Computed values

| Formula | Symmetry | Case | Functional | Result |
|---|---|---|---|---|
| lithium hexatitanate (Li2Ti6O13) | C2/m, No. 12 | (20-1) surface plane, top layer Li (out of LiO), then O, O (out of LiO) and Ti | DFT-r2SCAN | displacement of surface lithium atoms away from the middle of the slab 0.04 angstrom |
| ZnHg3Te4 | P-43m | - | PET-MAD-S 1.6+D3(BJ) (machine-learned potential) | softest optical mode frequency at q = 0 (negative if unstable) 23.49 cm⁻¹ |
| Mg2CuAu5 | Pbam, No. 55 | - | DFT-r2SCAN | bare conduction-electron plasma energy Ep 7.17 eV; minimum Drude plasma frequency over polarization directions 7.07 eV; LSPR quality factor −ε′/ε″ (λ = 633 nm) 1.4; fraction of incident sunlight absorbed by an opaque specimen 21 %; visible light transmittance of a 10 nm film 37 %; width of the energy range where the principal components of Re ε differ in sign 0.00 eV |
| Fe5Si2Ge | I4/mmm, No. 139 | - | rMS-RPBEl | net magnetic moment μ 0.50 μ_B/atom |